{"formula": "ScAuO₂ (scandium gold oxide)", "sg": "#194", "xc": "PBEsol", "unit cell volume (8 atoms) [Å³]": 108.7}
{"formula": "Y4Hf3O12", "sg": "P-1", "xc": "r2SCAN", "unit cell volume (Z = 1) [Å³]": 249.7, "volume per atom [Å³]": 13.14}
{"formula": "RbCuZrSe₃ (rubidium copper zirconium selenide)", "sg": "#63", "xc": "LDA", "unit cell volume (24 atoms) [Å³]": 563.5, "volume per atom [Å³]": 23.48}
{"formula": "Pb₃Nb₂TiO₉ (lead niobium titanium oxide)", "sg": "#164", "xc": "HSE06", "unit cell volume [Å³]": 192.8, "number of formula units Z": 1}